Calculations on a neutral S vacancy (site 2 of 2) in In5GaSe4S2 (space group P3m1) (36-atom cell, from the pure elements) with DFT-LDA (remark: doubtful: it includes the strain energy of another functional's geometry) yield a ΔE_f of 2.8 eV. With r2SCAN meta-GGA, we obtain for a neutral V_Ti center in hexagonal zinc metatitanate (under titanium-rich conditions) a ΔE_f of 13.6 eV. With SevenNet-0 (machine-learned potential), we obtain for a neutral O_i center in sodium bismuth titanate (NaBiTi2O6) (space group P4mm, #99) (30-atom cell, μ_i = μ_i(pure element)) (remark: doubtful: it relaxed to a cell whose proportions differ from the given one's by over 8%) a ΔE_f of 0.9 eV. Calculations on a neutral V_Cl center in CoZr6Cl15 (space group Im-3m, #229) (under chlorine-rich conditions) with r²SCAN+rVV10 yield a ΔE_f of 4.1 eV.